cesium protactinium uranium oxide (Cs₄Pa₃UO₁₂) (Im3̄m) was studied in DFT-r2SCAN, where its U 6d PDOS per atom integrated over occupied states equals 1.6, its U 6d-band center vs. VBM (occupied states) equals -4.18 eV, its U 5f PDOS per atom integrated over occupied states equals 2.6, its U 5f-band center vs. VBM (occupied states) equals -1.82 eV, its O 2p PDOS per atom integrated over occupied states equals 4.7 and its O 2p-band center vs. VBM (occupied states) equals -3.08 eV.
Within DFT-r2SCAN, iron cobalt phosphide (FeCoP₄) (P2/m) is found to have a Fe 3d PDOS per atom integrated over occupied states of 7.0, a DOS-weighted average of E − EF over occupied Fe 3d states of -2.26 eV, a Co 3d PDOS per atom integrated over occupied states of 7.9, a DOS-weighted average of E − EF over occupied Co 3d states of -2.82 eV, a P 3p PDOS per atom integrated over occupied states of 3.4 and a DOS-weighted average of E − EF over occupied P 3p states of -4.53 eV.
FrK2PdF5 (P4/mbm) was studied in DFT-r2SCAN, where its K 3p PDOS per atom integrated over occupied states equals 6.0, its K 3p-band center vs. VBM (occupied states) equals -11.01 eV, its Pd 4d PDOS per atom integrated over occupied states equals 8.4, its Pd 4d-band center vs. VBM (occupied states) equals -1.12 eV, its F 2p PDOS per atom integrated over occupied states equals 5.7 and its F 2p-band center vs. VBM (occupied states) equals -2.72 eV.
Na2Al2SiS6 (Cc) was studied in DFT-r2SCAN, where its Al 3p PDOS per atom integrated over occupied states equals 1.6, its Si 3p PDOS per atom integrated over occupied states equals 2.2, its S 3p PDOS per atom integrated over occupied states equals 4.8 and its S 3p-band center vs. VBM (occupied states) equals -1.83 eV.
LaYRhPt intermetallic (Amm2) was studied in DFT-r2SCAN, where its Rh 4d PDOS per atom integrated over occupied states equals 8.5, its DOS-weighted average of E − EF over occupied Rh 4d states equals -2.20 eV, its Pt 5d PDOS per atom integrated over occupied states equals 9.0 and its DOS-weighted average of E − EF over occupied Pt 5d states equals -3.49 eV.
LaSc4Se6 (Cmcm) was studied in DFT-r2SCAN, where its La 5d PDOS per atom integrated over occupied states equals 1.8, its La 4f PDOS per atom integrated over occupied states equals 0.2, its DOS-weighted average of E − EF over occupied La 4f states equals -2.83 eV, its Sc 3d PDOS per atom integrated over occupied states equals 1.9, its DOS-weighted average of E − EF over occupied Sc 3d states equals -3.37 eV and its Se 4p PDOS per atom integrated over occupied states equals 4.7.
spinel Lu₂MnS₄ was studied in DFT-r2SCAN, where its Lu 5d PDOS per atom integrated over occupied states equals 1.8, its Lu 4f PDOS per atom integrated over occupied states equals 14, its Lu 4f-band center vs. VBM (occupied states) equals -3.88 eV, its Mn 3d PDOS per atom integrated over occupied states equals 5.3, its Mn 3d-band center vs. VBM (occupied states) equals -2.43 eV and its S 3p PDOS per atom integrated over occupied states equals 4.8.
Y2NiSn (P21/m) was studied in DFT-r2SCAN, where its Sn 5p PDOS per atom integrated over occupied states equals 3.3 and its DOS-weighted average of E − EF over occupied Sn 5p states equals -2.24 eV.
Within DFT-r2SCAN, SrWNiP2 (I-4m2) is found to have a W 5d PDOS per atom integrated over occupied states of 5.4, a DOS-weighted average of E − EF over occupied W 5d states of -3.02 eV, a Ni 3d PDOS per atom integrated over occupied states of 8.9, a DOS-weighted average of E − EF over occupied Ni 3d states of -2.22 eV, a P 3p PDOS per atom integrated over occupied states of 3.9 and a DOS-weighted average of E − EF over occupied P 3p states of -4.34 eV.
Y2Ag3SnS6 (C2/m) was studied in DFT-r2SCAN, where its S 3p PDOS per atom integrated over occupied states equals 4.8 and its DOS-weighted average of E − EF over occupied S 3p states equals -3.32 eV.
Within DFT-r2SCAN, IrAl₂ intermetallic (Pnma) is found to have an Ir 5d PDOS per atom integrated over occupied states of 8.2, a DOS-weighted average of E − EF over occupied Ir 5d states of -3.28 eV, an Al 3p PDOS per atom integrated over occupied states of 2.1 and a DOS-weighted average of E − EF over occupied Al 3p states of -4.31 eV.
Within r²SCAN+rVV10, cesium lanthanum copper selenide (CsLa₂CuSe₄) (Cmcm) is found to have a Cs 5p PDOS per atom integrated over occupied states of 6.0, a Cs 5p-band center vs. VBM (occupied states) of -8.12 eV, a La 5d PDOS per atom integrated over occupied states of 1.8, a La 4f PDOS per atom integrated over occupied states of 0.2, a La 4f-band center vs. VBM (occupied states) of -1.47 eV and a Cu 3d PDOS per atom integrated over occupied states of 9.8.